DFT results

r²SCAN run on Sc6MnIn2 (P-62m) finished: electric field gradient Vzz at Mn = 4.84 ×10²¹ V/m², EFG asymmetry (Mn) = 0.00, Mn quadrupolar coupling constant CQ (absolute value) = 38.6 MHz, frequency of the uppermost Mn NQR line = 11.6 MHz, electric field gradient Vzz at In = 18.9 ×10²¹ V/m², EFG asymmetry (In) = 0.00